DFT results

Nb7Ni [Im-3m] / WC / density of states within about 0.2 eV of the Fermi energy 0.952 states/eV per atom
Mg3Pd4In2 [P-3m1], on the lattice of Mg3Pd4Al2 / HSE / density of states within about 0.2 eV of the Fermi energy 0.275 states/eV per atom
intermetallic Ti2TaNb8 [C2/m, No. 12], (001) face, film thickness 12.3 Å / GGA-PBEsol / density of states within about 0.2 eV of the Fermi energy 1.483 states/eV per atom
AsTe3Y4 [Cmmm, No. 65] / GGA-PBEsol / density of states within about 0.2 eV of the Fermi energy 0.417 states/eV per atom / VRH shear modulus G 35.93 GPa / Hill Young's modulus EH 91.90 GPa / isotropic Poisson ratio (VRH) 0.279 / longitudinal acoustic velocity (polycrystalline average) 4.340 km/s / transverse acoustic velocity vT in polycrystalline form 2.403 km/s
A15 V3Sn [Pm-3n] / BEEF-vdW / density of states within about 0.2 eV of the Fermi energy 1.662 states/eV per atom
intermetallic CuAgSn [P4/nmm, No. 129], using the CuInSn cell parameters / r²SCAN / density of states within about 0.2 eV of the Fermi energy 0.416 states/eV per atom / direction-averaged Drude plasma frequency 7.461 eV / free-carrier plasma energy in the ab plane 7.828 eV / Drude ħω_p (c-axis component) 6.667 eV / direction-averaged resistivity scaling figure of merit (ρ0λ) 9.787 10⁻¹⁶ Ω m² / ρ0λ within the basal plane 8.839 10⁻¹⁶ Ω m²
tantalum niobium nitride (TaNb2N) [Cmmm, No. 65], using the TaCr2N cell parameters / GGA-PBEsol / density of states within about 0.2 eV of the Fermi energy 0.522 states/eV per atom / Fermi velocity averaged over the Fermi surface 5.042 10⁵ m/s
Hf3TiC2N2 [P4/mmm] / HSE / density of states within about 0.2 eV of the Fermi energy 0.206 states/eV per atom